Calculated properties

GGA-PBEsol run on Pd2AuAgSn (P3m1) finished: unit-cell volume = 92.01 Å³, number of atoms in the cell = 5, volume per atom = 18.40 Å³
SCAN+rVV10 run on Al3B5N5Sb3 (P3m1) finished: unit-cell volume = 192.8 Å³, number of atoms in the cell = 16
r2SCAN+D3(BJ) run on α-BeI2 (Ibam) finished: unit-cell volume = 413.7 Å³, number of formula units Z = 4, volume per atom = 34.47 Å³
PET-MAD-S 1.6 (machine-learned potential) run on zinc-blende InP (F-43m) finished: unit-cell volume = 205.8 Å³, number of atoms in the cell = 8
EAM (force field) run on PdAu4 (Immm) finished: unit-cell volume = 165.2 Å³, number of atoms in the cell = 10
PBEsol+D3 run on AlAs finished: unit-cell volume (Z = 4) = 183.8 Å³
HSE run on Fe8SbAs2P (Imm2) (remark: doubtful: the cell isn't fully relaxed) finished: unit-cell volume (24 atoms) = 365.5 Å³
BLYP run on cubic Rb2PtI6 finished: unit-cell volume (36 atoms) = 1572 Å³
r2SCAN+rVV10 run on Al5AsO9 (P-3) finished: unit-cell volume (Z = 4) = 585.6 Å³
r²SCAN run on RbNbO3 (R-3c) finished: unit-cell volume (hexagonal axes) = 976.8 Å³, number of formula units Z = 12
rev-vdW-DF2 run on NaTlS (P4/nmm) finished: unit-cell volume = 151.4 Å³, number of atoms in the cell = 6
r²SCAN run on Hf2Ir2Co2InPb (P-4m2) finished: unit-cell volume (Z = 1) = 133.3 Å³
PET-OMAD-S (machine-learned potential) run on Sc4Hf2TlIn (P4/mmm) finished: unit-cell volume = 354.8 Å³, number of atoms in the cell = 16
MACE-MPA-0 (machine-learned potential) run on TiNiTaCo6Al3 (Pmm2) finished: unit-cell volume (Z = 1) = 148.4 Å³
r²SCAN run on Ti3NbAs2 (Pmm2) finished: unit-cell volume = 290.9 Å³, number of atoms in the cell = 18, volume per atom = 16.16 Å³
PET-OMAD-S (machine-learned potential) run on RbLuO2 (P63/mmc) finished: unit-cell volume = 127.3 Å³, number of atoms in the cell = 8
GGA-PBEsol run on MnCoFePt5Pd2Ni2 (Pm) finished: unit-cell volume = 161.8 Å³, number of formula units Z = 1
r2SCAN+rVV10 run on CuIn5Te8 (C2) finished: unit-cell volume (28 atoms) = 950.6 Å³, volume per atom = 33.95 Å³
GGA-PBEsol run on tetragonal SrZrO3 finished: unit-cell volume = 274.9 Å³, number of atoms in the cell = 20
r²SCAN run on Ca2Sn3O8 (C2/m) finished: unit-cell volume = 360.3 Å³, number of atoms in the cell = 26
MACE-MPA-0 (machine-learned potential) run on ordered Ta3Ga0.5Al0.5 (P-6m2) finished: unit-cell volume (8 atoms) = 138.8 Å³
GGA-PBE run on ZnSe finished: unit-cell volume = 188.7 Å³, number of formula units Z = 4
GGA-PBEsol run on Ag10AlCd (C2/m) finished: unit-cell volume = 401.7 Å³, number of atoms in the cell = 24, volume per atom = 16.74 Å³
MACE-MPA-0 (machine-learned potential) run on NbZrSi2O8 (I-4m2) finished: unit-cell volume (24 atoms) = 266.7 Å³
PET-OMat-S (machine-learned potential) run on VW4Si10 (I4/mmm) finished: unit-cell volume = 405.8 Å³, number of formula units Z = 2
GGA-PBE run on PbB2O3F2 (P31m) finished: unit-cell volume (8 atoms) = 89.04 Å³
GGA-PBEsol run on In (P6/mmm) finished: unit-cell volume = 76.82 Å³, number of atoms in the cell = 3
r²SCAN run on Sc2H3P3O9 (P6_3/m) finished: unit-cell volume = 468.8 Å³, number of atoms in the cell = 34
PET-MAD-S 1.6 (machine-learned potential) run on CsBrF2 (P6_3/mmc) finished: unit-cell volume (8 atoms) = 247.1 Å³
PET-OMAD-S (machine-learned potential) run on Ti2TaN3 (I4/mmm) finished: unit-cell volume (12 atoms) = 116.8 Å³
MACE-MPA-0 (machine-learned potential) run on AgCuIn (P3m1) finished: unit-cell volume (Z = 1) = 52.88 Å³
r²SCAN run on NaCdBi (F-43m) finished: unit-cell volume (12 atoms) = 357.2 Å³